DFT results

Q: What does PBEsol give for Mn2NiSi in I-4m2 (remark: doubtful)?
A: The magnetic moment per formula unit is 0.41 μB.

Q: What does r2SCANh give for CaZrTa2O6 in Pmmm?
A: The magnetic moment per formula unit is 0.00 μB.

Task: estimate the SCAN result for rock-salt LaO in Fm-3m.
Answer: magnetic moment per formula unit 0.00 μB

Task: estimate the PBEsol result for BaNNbO2 in Pmc21.
Answer: magnetic moment per formula unit 0.00 μB

Task: estimate the r2SCAN result for sodium chromite (NaCrO2) in C2/m.
Answer: magnetic moment per formula unit 0.00 μB

Task: estimate the PBEsol result for Al2IrV in Fm-3m.
Answer: magnetic moment per formula unit 2.61 μB

Q: What does r2SCAN give for La5Nb2O12 in C2/m?
A: The magnetic moment per formula unit is 0.00 μB.

Task: estimate the r2SCANh result for CaBe11Se12 in P-31m.
Answer: magnetic moment per formula unit 0.00 μB

Q: What does r2SCAN give for B4Bi2O10Sr in P-1?
A: The magnetic moment per formula unit is 0.00 μB.

Q: What does r2SCAN+D4 give for Br6GaGe2I in P-1?
A: The magnetic moment per formula unit is 0.00 μB.

Q: What does HSE06 give for Al6O12Te in P-1?
A: The magnetic moment per formula unit is 0.00 μB.

Task: estimate the r2SCAN+U+rVV10 result for ClFe2HO3 in Pmn21.
Answer: magnetic moment per formula unit 0.00 μB

Q: What does LDA give for HfNb2TiO8 in P2/m (remark: another spin order may be lower)?
A: The magnetic moment per formula unit is 0.95 μB.

Task: estimate the r2SCAN result for BaS8Ti4 in R-3m.
Answer: magnetic moment per formula unit 0.55 μB

Task: estimate the r2SCAN result for InAlN2 in Pna21.
Answer: magnetic moment per formula unit 0.00 μB

Q: What does r2SCAN+rVV10 give for lithium rhodanide (LiSCN) in Amm2?
A: The magnetic moment per formula unit is 0.00 μB.